First-principles data

- ilmenite-type O3TiZn, antisite titanium on the zinc sublattice: r2SCAN with HSE06 band edges (remark: further charges may be stable) ZPL energy for hole capture by the +1 charge state 3.56 eV, E_rel (h⁺ capture at q = +1) 0.62 eV, mean energy of the phonons coupled to hole capture by a centre of charge +1 78 meV, PL band maximum ħω_max for radiative capture of a VBM hole in charge state +1 2.94 eV
- BaCu4Te2 (151) in Cmmm: DFT-PBEsol specific surface energy 0.47 J m-2
- hexagonal Laves phase Fe2Sc in P6_3/mmc: DFT-r2SCAN average energy of a set of vacancies 2.41 eV
- BaSrOTe in Cmcm: r2SCAN+rVV10 hole mass along the a-axis 0.22 m_0, hole effective mass along the c axis 1.7 m_0, hole effective mass along b 1.8 m_0